| Compound | Space group | Functional | Result |
|---|---|---|---|
| triclinic LiCr₂VO₇ | P1 | r2SCAN+U | unit cell volume 126.6 Å³; number of atoms in the cell 11 |
| trigonal FeIrBr₆ | P3̄1c | r2SCAN+U+rVV10 | unit cell volume (16 atoms) 425.1 Å³ |